First-principles data

cubic SnAlNb6 (Pm-3, cubic); GGA-PBEsol; volume of the unit cell: 140.8 Å³; number of formula units Z: 1